Within r2SCAN+rVV10, Na2AuSb2 in C2/m is found to have an electrons per atom (filled shells, Au 5d) of 9.7, a band centre from the Fermi level (filled shells, Au 5d) of -4.69 eV, an electrons per atom (filled shells, Sb 5s) of 1.7, a band centre from the Fermi level (filled shells, Sb 5s) of -9.31 eV, an electrons per atom (filled shells, Sb 5p) of 3.9 and a band centre from the Fermi level (filled shells, Sb 5p) of -2.65 eV.

tetragonal BaZrN₂(001) on a cubic BaZrO₃(100) substrate was studied in r2SCAN+rVV10 with HSE06 band edges, where its valence offset (film less substrate) equals 1.61 eV and its conduction offset (film less substrate) equals -1.09 eV.

Within r²SCAN, Zn₂InSbO₆ in R3 is found to have a density of 6.76 g/cm³ and a cohesive energy of 4.14 eV/atom.

C₁₂H₁₀Li₂O₆ in C2/c was studied in r2SCAN+rVV10, where its electron mass (at 20° from c) equals 2.0 m_e, its electron mass (at 4° from [101]) equals 2.8 m_e and its electron mass (along b) equals 5.0 m_e.

technetium phosphide (Tc₂P₃) in C2/m was studied in HSE06 with spin–orbit coupling, where its undoped Seebeck coefficient (best conducting, 300 K) equals 1 μV/K, its undoped Seebeck coefficient (best conducting, 600 K) equals -1 μV/K, its undoped Seebeck coefficient (best conducting, 900 K) equals -2 μV/K, its undoped Seebeck coefficient (second, 300 K) equals 3 μV/K, its undoped Seebeck coefficient (second, 600 K) equals 9 μV/K and its undoped Seebeck coefficient (second, 900 K) equals 14 μV/K.

Within r2SCAN with HSE06 band edges, a cerium substitutional on zinc in ilmenite-type ZnTiO₃ in R3̄ (in the growth limit that most favours this defect) is found to have a formation energy with Fermi level in mid gap of -0.26 eV.

Within r²SCAN, Cs₂CdFe(CN)₆ in Fm3̄m is found to have a volume of 19.2 Å³ per atom.

Within r2SCAN+rVV10 with HSE06 band edges, a potassium substitutional on barium in barium yttrium silver telluride (BaYAgTe₃) in Cmcm (in the growth limit that most favours this defect) is found to have a formation energy with Fermi level in mid gap of -0.34 eV.

Within r²SCAN, CaScAu₂Ga₂ intermetallic in P3̄m1 is found to have a formation energy of -0.82 eV per atom.

Within r2SCAN+rVV10, barium terbium silver sulfide (BaTbAgS₃) in C2/m is found to have a bulk modulus of 64 GPa.

amorphous Sb₂₇As₁₇Te₅₀Se₆ was studied in r2SCAN+rVV10 (remark: a learned potential made the glass; its conductivities tend to be high), where its Cahill-Pohl minimum thermal conductivity at 300 K equals 0.24 W/(m K), its Cahill-Pohl minimum thermal conductivity at high temperature equals 0.24 W/(m K), its longitudinal speed of sound equals 2.22 km/s and its transverse speed of sound equals 1.17 km/s.

Within r²SCAN, Ta₂Rh₂Au intermetallic in P4/mbm is found to have a mean interband ε2 from 800 to 2500 nm of 37.

calcium rhodium germanide (Ca₃Rh₂Ge₄) in C2/m was studied in r²SCAN, where its permittivity at 633 nm (ε1) equals 1.4 and its permittivity at 633 nm (ε2) equals 17.

Within GGA-PBEsol, ordered Cd₀.₄Zn₀.₆O in Cm (-2.4% strain applied along the [100] axis) is found to have an energy relative to the unstrained cell of 2.736 meV/atom and a uniaxial stress, positive in tension of -2.683 GPa.

cobalt germanide (Co₃Ge₄) in Pnma was studied in r²SCAN, where its states at the Fermi level equals 0.18 per eV per atom.

Within r²SCAN, lanthanum ruthenium aluminum silicide (La₃RuAl₃Si₂) in P6̄2m is found to have a quadrupole coupling size (Ru) of 55.3 MHz, a highest NQR line (Ru) of 16.6 MHz, a field gradient Vzz (Al) of -2.82 ×10²¹ V/m², a field gradient's asymmetry (Al) of 0.22, a quadrupole coupling size (Al) of 9.98 MHz and a highest NQR line (Al) of 2.97 MHz.

iron platinum nitride (Fe₇PtN₂) in Fm3̄m was studied in r²SCAN, where its log moment slope with log volume equals 0.47 and its hydrostatic bulk modulus equals 212 GPa.

Within r2SCAN+D3(BJ), scandium indium selenide (ScIn₃Se₆) in R3m is found to have a formation energy of -0.97 eV per atom.

Within r2SCAN+rVV10, NbNi2TeSe2 in P21/m is found to have an absorption of a small sphere in water (400 to 700 nm) of 12 μm²/μm³ and an absorption of a small sphere in water (700 to 1350 nm) of 5.1 μm²/μm³.

Within vdW-DF3-opt2, TlHF₂ in R3̄m (-0.5% strain applied along the [0001] axis) is found to have a volume of 19.5 Å³ per atom.

Within r2SCAN+U, lithium titanium vanadium oxide (Li₃TiV₂O₆) in P1̄ is found to have a hole mass (at 10° from [110]) of 6.8 m_e, a hole mass (at 13° from [10−1]) of 12 m_e and a hole mass (at 24° from [1−11]) of 15 m_e.

Within PET-MAD-S 1.6 (machine-learned potential), Cu₂ZnSiS₂Te₂ in C2 is found to have a lowest optical phonon at the zone centre (negative if imaginary) of 71.25 cm⁻¹.

CdPb2O2At2 in C2/m was studied in r2SCAN+rVV10, where its mean Bader charge (Cd) equals 1.03 e, its mean Bader charge (Pb) equals 1.22 e, its mean Bader charge (O) equals -1.22 e and its mean Bader charge (At) equals -0.51 e.

iron molybdenum oxide (FeMoO₃) in R3c was studied in HSE, where its mean altermagnetic splitting in HSE06 equals 0.031 eV.